Calculated properties

Ac₄Ir₃ [No. 220]; r2SCAN meta-GGA; formation energy from the elements: -0.67 eV per atom
NiGeTeO6 [R3]; r2SCAN meta-GGA; net spin moment: 0.22 μ_B/atom